DFT results

[r²SCAN+rVV10 shifted to the HSE06 gap] KAuI3 in P21/c: calculated onset above band gap = 0.02 eV, onset of direct absorption at 10 per μm = 0.96 eV, efficiency of an ideal solar cell 0.5 μm thick by direct absorption = 27.2 %